First-principles data

At the r²SCAN level, Zr₃Pd₄P₄ in Immm shows an energy above hull of 83 meV/atom, a cohesive energy of 5.27 eV/atom, a states at Fermi level of 0.28 per eV per atom, an unenhanced Sommerfeld coefficient of 7.3 mJ/(mol K²) and a density of 7.77 g/cm³.